First-principles data

When Li4Zn4As3P (P-43m, no. 215) is calculated with RPBE, the cell volume V (12 atoms) is 214.7 Å³.